Simulation summary

Formula; Symmetry; Method; Volume-specific absorption cross-section σ_abs/V of a small sphere in H₂O (400–700 nm) [μm²/μm³]; Volume-specific absorption cross-section σ_abs/V of a small sphere in H₂O (700–1350 nm) [μm²/μm³]
TiRhZn2; P21/m; r2SCAN; 13; 4.9